According to r2SCAN+rVV10, Cs1 Mo3 S3 (P6$_{3}$/m) has a conventional cell volume (Z = 2) of 327.5 Å³.
At the PBE level, Hf1 O7 Sr3 Zr1 (I4mm) shows a conventional cell volume of 363.8 Å³ and a number of formula units Z of 2.
At the r2SCAN level, S2 Tl1 Y1 (R3m) shows a conventional cell volume (hexagonal axes) of 316.3 Å³ and a number of atoms in the cell of 12.
At the optB86b-vdW level, AuCN (P6mm) shows a conventional cell volume of 50.10 Å³, a number of atoms in the cell of 3 and a volume per atom of 16.70 Å³.
According to r2SCAN, Cl13 Na7 Zn3 (P6$_{3}$) has a conventional cell volume of 1209 Å³ and a number of atoms in the cell of 46.
According to PBEsol, Sn1 Zr8 (I4/mmm) has a conventional cell volume (18 atoms) of 395.6 Å³.
At the r2SCAN level, antiperovskite Gd$_{3}$AlC shows a conventional cell volume (Z = 1) of 120.9 Å³.
According to rev-vdW-DF2, Ge1 Se1 Te1 (P2$_{1}$/m) has a conventional cell volume of 162.3 Å³ and a number of formula units Z of 2.
At the r2SCAN level, ZrNb13N (P4/mmm) shows a conventional cell volume (Z = 1) of 261.0 Å³ and a volume per atom of 17.40 Å³.
According to PBEsol, As1 S1 (Fm$\bar{3}$m) has a conventional cell volume of 150.2 Å³ and a number of formula units Z of 4.
At the r2SCAN level, Ag2 F6 O3 Ta2 (P2$_{1}$2$_{1}$2$_{1}$) shows a conventional cell volume of 735.8 Å³ and a number of atoms in the cell of 52.
According to r2SCAN, Ga8 Gd7 O24 Pr1 (Cm) has a conventional cell volume of 903.2 Å³ and a number of atoms in the cell of 80.
According to PET-MAD-S 1.6 (machine-learned potential), Al1 Ga1 In1 Sb3 (P3m1) has a conventional cell volume of 186.6 Å³ and a number of formula units Z of 1.
According to r2SCAN, Ba3 Ca4 (I4/mmm) has a conventional cell volume of 743.5 Å³, a number of formula units Z of 2 and a volume per atom of 53.11 Å³.
According to r2SCAN, Ag1 Au1 Pd1 (C2/m) has a conventional cell volume (12 atoms) of 198.1 Å³ and a volume per atom of 16.51 Å³.
At the SevenNet-0 (machine-learned potential) level, Fe8 Mn3 Ni3 Pt2 (Amm2) (remark: doubtful: it relaxed to a cell whose proportions differ from the given one's by over 8%) shows a conventional cell volume (32 atoms) of 376.6 Å³.